Computed values

Calculations on W$_2$Co$_3$Ni$_3$ (P6$_3$/mmc) with r2SCAN yield a volume of the unit cell of 182.7 Å³ and a number of atoms in the cell of 16.

With PBEsol, we obtain for Hf$_3$NbN$_4$ (I4/mmm) a unit cell volume of 716.8 Å³ and a number of atoms in the cell of 64.

Calculations on CsPdNpSe$_3$ (Cmcm) with r2SCAN+rVV10 yield a unit cell volume (Z = 4) of 687.6 Å³ and a volume per atom of 28.65 Å³.

With rVV10, we obtain for Al$_2$Se$_5$ (C2/m) a unit cell volume of 360.7 Å³ and a number of formula units Z of 2.

With PBEsol, we obtain for antifluorite Be$_2$B a cell volume V of 94.41 Å³, a number of formula units Z of 4 and a volume per atom of 7.868 Å³.

With r2SCAN+rVV10, we obtain for TaC (P63/mmc) a conventional cell volume of 46.56 Å³, a number of atoms in the cell of 4 and a volume per atom of 11.64 Å³.

With PET-MAD-S 1.6 (machine-learned potential), we obtain for Sc$_3$IrGa$_5$ (P$\bar{6}$2m) a cell volume V (Z = 1) of 155.5 Å³.

Calculations on GaInSb2 (P3m1) with LDA yield a volume of the conventional unit cell (4 atoms) of 121.3 Å³.

Calculations on HfZr$_2$TiO$_8$ (Imm2) with r2SCAN yield a cell volume V of 291.8 Å³ and a number of formula units Z of 2.

With r2SCAN+rVV10, we obtain for RaSr$_2$Bi$_2$ (Pnma) a conventional cell volume (20 atoms) of 852.2 Å³.

With MS2, we obtain for CdSb (Pbca) a unit cell volume (16 atoms) of 456.0 Å³.

Calculations on 36H-SiC (P3m1) with GFN1-xTB (tight binding) yield a conventional cell volume (Z = 36) of 812.6 Å³.

Calculations on GaAlTeO$_6$ (P4$_2$nm) with r2SCAN yield a cell volume V of 179.8 Å³, a number of formula units Z of 2 and a volume per atom of 9.990 Å³.

Calculations on PdNiAgSn (I$\bar{4}$m2) with SevenNet-0 (machine-learned potential) (remark: doubtful: it relaxed to a cell whose proportions differ from the given one's by over 8%) yield a conventional cell volume (8 atoms) of 129.0 Å³.

Calculations on WSi$_2$C$_3$ (P6$_3$mc) with HSE12+SOC yield a unit cell volume (Z = 2) of 132.6 Å³.

With r2SCAN+rVV10, we obtain for NaIrS$_2$ (R$\bar{3}$m) a conventional cell volume (hexagonal axes) of 209.9 Å³, a number of formula units Z of 3 and a volume per atom of 17.50 Å³.

Calculations on AgOs2S2Cl (I4/mmm) with r2SCAN yield a unit-cell volume (12 atoms) of 239.5 Å³.

With SevenNet-0 (machine-learned potential), we obtain for LiOsCl6 (R-3) a cell volume (hexagonal axes) of 561.4 Å³ and a number of atoms in the cell of 24.

Calculations on Sr2AlO4 (I4/mmm) with WC yield a volume of the conventional unit cell of 177.8 Å³, a number of atoms in the cell of 14 and a volume per atom of 12.70 Å³.

With MACE-MPA-0 (machine-learned potential), we obtain for Zr2S3 (R-3) a conventional cell volume (hexagonal axes) of 629.4 Å³ and a number of atoms in the cell of 30.

With PBEsol, we obtain for TiNbGe$_4$ (F222) a conventional cell volume (24 atoms) of 376.5 Å³.

Calculations on Mn$_7$O$_6$F$_2$ (P2/m) with r2SCAN+U yield a volume of the unit cell (15 atoms) of 202.3 Å³ and a volume per atom of 13.49 Å³.

Calculations on CaMgFeTe$_3$ (P4mm) with r2SCAN yield a cell volume of 172.2 Å³ and a number of atoms in the cell of 6.

Calculations on Rb$_3$Ac$_3$PuO$_8$ (R$\bar{3}$m) with r2SCAN yield a unit cell volume (hexagonal axes) of 984.6 Å³ and a number of atoms in the cell of 45.